Computed values

Formula, Space group, Theory, Remark, Total spin moment [μB/formula unit]
Pb3O5, Cmce, DFT (r2SCAN), -, 0.00
tetragonal NiRu₄Ir₅, P4/mmm, DFT (r2SCAN), -, 0.52
cubic PdGaGe, F4̄3m, r²SCAN+rVV10, -, 0.00
tetragonal NaTbO₂, I4₁/amd, PBEsol+U, other calculations of this phase find no net moment, 6.0
Li3Ni2Ga3, Pn-3m, DFT (r2SCAN), -, 0.00
rhombohedral Co₂GaBiO₆, R3, hybrid DFT (HSE06), not the ground state, 3.99
tetragonal Zn₂S₃, I4₁/amd, r²SCAN+rVV10, -, 0.00
triclinic VMnCoPt, P1̄, vdW-DF2, doubtful; another spin order may be lower, 2.62
CdI2-type platinic oxide, -, r²SCAN+D4, -, 0.00
orthorhombic BiCuSeCl₂, Pnma, r²SCAN+D4, -, 0.00
orthorhombic Ni₈Al₂Si, Cmmm, DFT (r2SCAN), the magnetic order is undecided, 1.35
cubic PdAgZn₂, Fm3̄m, DFT (r2SCAN), -, 0.00